| compound | space group | theory | result |
|---|---|---|---|
| Zn3N2 | P63/mmc | PBEsol | volume of the conventional unit cell 115.9 Å³; number of atoms in the cell 10; volume per atom 11.59 Å³ |
| MgAl2Se4 | I-42m | GAM | volume of the unit cell 373.5 Å³; number of atoms in the cell 14; volume per atom 26.68 Å³ |